Calculated properties

formula	space group	system	method	result
CsAs2S4	P-1, no. 2	-	r²SCAN+rVV10	hole mass along an axis tilted 5° from [10−1] 1.3 mₑ; hole mass 10° off the (010) normal 1.6 mₑ; hole mass along an axis tilted 22° from [101] 5.0 mₑ
Cr	Pm-3n	(100) surface, ending in half a plane of Cr over 3 Cr	r2SCAN meta-GGA	mean of the two principal surface stresses (tension positive) 3.1 N/m